{"compound": "lithium triborate", "space_group": "C2", "method": "r²SCAN", "ε_elec from r2SCAN": 2.87}
{"compound": "Pt2SnS6", "system": "point defect Se_S (next to 1 Pt and 2 Sn) in a sheet, 1 in 18", "method": "PBEsol", "remark": "doubtful", "E_vac − E_CBM [eV]": 4.64}